Computed values

compound, space group, theory, result
LiSrCuF6, P312, r2SCAN, copper electric field gradient (EFG) asymmetry parameter 0.00; Cu quadrupolar coupling constant C_Q (absolute value) 1.41 MHz; highest zero-field quadrupole resonance frequency of the Cu nuclei 0.705 MHz; V_zz(F) 12.0 ×10²¹ V/m²; fluorine electric field gradient (EFG) asymmetry parameter 0.17
intermetallic TaFeRuIr, Pmmm, r2SCAN, tantalum electric field gradient (EFG) asymmetry parameter 0.12; V_zz(Fe) 4.92 ×10²¹ V/m²; iron electric field gradient (EFG) asymmetry parameter 0.27